Calculated properties

We ran r²SCAN on KBaPS4 [Pnma] and found that its conventional cell volume (Z = 4) is 796.3 Å³.
We ran r²SCAN on Bi2TiO5 [Cmcm] and found that its unit cell volume is 506.9 Å³ and its number of formula units Z is 4.